Q: What does r2SCAN+U+rVV10 give for C7H14MnO12 (space group P-1)?
A: The electron effective mass m* is 18.00 m_0.

Task: estimate the r2SCAN+rVV10 result for TlAtCl4 (space group Fddd).
Answer: electron effective mass m* 0.94 m_0

Q: What does r2SCAN+rVV10 give for KP (potassium monophosphide) (space group P2_12_12_1)?
A: The electron effective mass m* is 0.63 m_0.

Task: estimate the r2SCAN+U result for NiOsF6 (space group R-3).
Answer: electron effective mass m* 16.00 m_0

Q: What does r2SCAN+rVV10 give for ordered GaI0.8Br0.2 (space group I4)?
A: The electron effective mass m* is 0.32 m_0.

Task: estimate the r2SCAN+rVV10 result for SnHPO3 (tin(II) phosphite) (space group Cc).
Answer: electron effective mass m* 1.90 m_0

Task: estimate the r2SCAN result for anticotunnite lithium sulfide.
Answer: electron effective mass m* 0.85 m_0

Task: estimate the r2SCAN+rVV10 result for PtTb7I12 (space group R-3).
Answer: electron effective mass m* 0.86 m_0

Q: What does r2SCAN give for CuF3 (space group Im-3)?
A: The electron effective mass m* is 4.60 m_0.

Task: estimate the r2SCAN result for NaKS (space group P6_3/mmc).
Answer: electron effective mass m* 0.31 m_0

Q: What does r2SCAN+rVV10 give for HgTeCl (space group C2/m)?
A: The electron effective mass m* is 0.21 m_0.

Task: estimate the r2SCAN+D3(BJ) result for C4HN5 (space group P2_1/c).
Answer: electron effective mass m* 2.51 m_0

Q: What does r2SCAN+rVV10 give for RbOsCl6 (space group R-3m)?
A: The electron effective mass m* is 29.00 m_0.

Q: What does r2SCAN give for ThP2N4 (space group C2)?
A: The electron effective mass m* is 2.00 m_0.

Task: estimate the r2SCAN+U result for Ba2MnV2O9H (space group P2_1/m).
Answer: electron effective mass m* 6.00 m_0

Q: What does r2SCAN give for CuSeF6 (space group P-1)?
A: The electron effective mass m* is 1.50 m_0.

Task: estimate the HSE06 result for CdRb2FCl3 (space group Immm).
Answer: electron effective mass m* 0.46 m_0

Q: What does r2SCAN+U give for Cs2NiPuO6 (space group C2/m)?
A: The electron effective mass m* is 16.00 m_0.

Q: What does r2SCAN give for RhAsSe (space group P2_13)?
A: The electron effective mass m* is 0.67 m_0.

Task: estimate the r2SCAN+rVV10 result for GaK2I5 (space group I4mm).
Answer: electron effective mass m* 0.49 m_0

Task: estimate the r2SCAN+rVV10 result for C31H32BrN3O3 (space group P1).
Answer: electron effective mass m* 23.00 m_0

Q: What does r2SCAN give for BiTlInCs (space group R3m) (with the lattice vectors of CsLiTlBi)?
A: The electron effective mass m* is 0.12 m_0.

Q: What does r2SCAN give for graţianite (MnBi2S4)?
A: The electron effective mass m* is 0.40 m_0.

Q: What does r2SCAN+U give for Sr2VMoO6 (space group Cmme)?
A: The electron effective mass m* is 0.62 m_0.

Task: estimate the HSE06 result for Nb2O5 (niobium pentoxide) (space group C2/m) (+3.38% shear deformation between [100] and [010]).
Answer: electron effective mass m* 0.73 m_0
When Nb2O5 (α) is measured, the electron mass is 4 m_e (oxygen-deficient, n-type, Seebeck effect).

Task: estimate the r2SCAN result for Rb3CuPd2F9 (space group C2/m).
Answer: electron effective mass m* 3.10 m_0

Q: What does r2SCAN give for ordered Mg0.75Zn0.25O (space group Pm-3m)?
A: The electron effective mass m* is 0.31 m_0.

Task: estimate the r2SCAN result for Sr2YTaO6 (strontium yttrium tantalate) (space group Fm-3m).
Answer: electron effective mass m* 0.64 m_0

Q: What does r2SCAN+rVV10 give for LiN2H8B (space group Cc)?
A: The electron effective mass m* is 2.20 m_0.

Q: What does r2SCAN give for CsMg4N2As (space group P4/mmm)?
A: The electron effective mass m* is 0.21 m_0.

Q: What does r2SCAN+U+rVV10 give for nickelboussingaultite ((NH4)2Ni(SO4)2·6H2O)?
A: The electron effective mass m* is 45.00 m_0.

Q: What does r2SCAN give for MgNa2SnSSe3 (space group Cm)?
A: The electron effective mass m* is 0.30 m_0.